Computed values

PBEsol gives NaAgSe in No. 216 a conventional cell volume (12 atoms) of 264.8 Å³ and a volume per atom of 22.07 Å³.
PET-OMat-S (machine-learned potential) gives Fe5PdNi6 in Cmmm a cell volume of 277.9 Å³ and a number of formula units Z of 2.
PBEsol gives Al in Fm-3m a conventional cell volume (4 atoms) of 64.76 Å³ and a volume per atom of 16.19 Å³.
AM05 gives RbIBr6 in No. 166 a conventional cell volume (hexagonal axes, Z = 3) of 945.0 Å³ and a volume per atom of 39.38 Å³.
rSCAN gives rock-salt RbF in Fm-3m a cell volume V of 176.6 Å³ and a number of atoms in the cell of 8.
PBE predicts that Ga2AlAs3 in No. 156 has a unit-cell volume (Z = 1) of 143.1 Å³.
BEEF-vdW predicts that NbW3S8 in No. 166 has a unit cell volume (hexagonal axes, 36 atoms) of 717.1 Å³ and a volume per atom of 19.92 Å³.
PBEsol predicts that AgCuAl2Se4 in No. 38 has a unit-cell volume of 362.1 Å³ and a number of atoms in the cell of 16.